Calculated properties

## WNBr3 [P-1]
r²SCAN+SOC results
valence spin splitting: 0.00 meV
valence spin splitting coefficient α: 0.00 eV Å
conduction spin splitting: 0.00 meV
conduction spin splitting coefficient α: 0.00 eV Å

## Ca4O3(OH)2 [P-3m1]
r²SCAN+SOC results
valence spin splitting: 0.00 meV
valence spin splitting coefficient α: 0.00 eV Å
conduction spin splitting: 0.00 meV
conduction spin splitting coefficient α: 0.00 eV Å

## CsSbCl4 [C2/m]
r²SCAN+SOC results
valence spin splitting: 0.00 meV
valence spin splitting coefficient α: 0.00 eV Å
conduction spin splitting: 0.00 meV
conduction spin splitting coefficient α: 0.00 eV Å

## BiZnO2F [P4mm]
r²SCAN+SOC results
valence spin splitting: 0.00 meV
conduction spin splitting: 110 meV
conduction spin splitting coefficient α: 1.2 eV Å